First-principles data

Pt2FeMo in I4/mmm, #139 by r2SCAN → plasma frequency 3.97 eV, RMS Fermi velocity 4.02 ×10⁵ m/s, ρ·λ 14.1 ×10⁻¹⁶ Ω m², ωp,min 3.94 eV, maximum plasma frequency 4.03 eV, ρ0λ along the best axis 13.9 ×10⁻¹⁶ Ω m²
InSrAs in P3m1, #156 by r2SCAN+rVV10 → VB1–VB2 splitting 1.38 eV
Rh4Ba2Si5 in Cmcm, #63 by r2SCAN → product of resistivity and electron mean free path along the least favourable axis 146 ×10⁻¹⁶ Ω m²
HfCrAgSe4 in Imma, #74 by r2SCAN → magnitude of the spin contribution to the chromium magnetic moment in the presence of SOC 2.97 μ_B
Cl interstitial at the Er3Si5(0001)/Si(111) interface, 1.3×10¹⁴ cm⁻² by HSE06 (remark: another sort of site lies lower; a lone dopant may differ; an idealized interface; the same calculation in r2SCAN failed its lab check) → ΔE (main interface site → interstitial site in Si interior) 3.19 eV, energy of an interstitial at the interface relative to the main interface site 0.00 eV, energy of an interstitial in bulk Er3Si5 relative to the main interface site 0.89 eV
berlinite-type BPO4(01-12) surface by r2SCAN → surface energy σ 1.09 J m-2
TaCoSi in F-43m by HSE06 → lowest optical phonon frequency at Γ (imaginary shown as negative) 270.0 1/cm
Ti6RhN4 in Cmcm, #63 by r2SCAN → D(EF) 0.50 per eV per atom
Na contact on InGaP2(001) by r2SCAN → specific interfacial energy -0.47 J m-2
ordered TaTe1.5Se0.5 in P-6m2, #187 by r2SCAN+rVV10 → stiffness coefficient c11 126 GPa, stiffness coefficient c12 34.5 GPa, stiffness coefficient c13 9.6 GPa, stiffness coefficient c33 46.3 GPa, stiffness coefficient c44 12.1 GPa
PuRbP2S7 in P21/c, #14 by HSE06 → computed lowest direct bandgap 3.18 eV
Au3AgLa2 in Imm2, #44 by r2SCAN → density of states at the Fermi energy including spin-orbit interaction 0.49 per eV per atom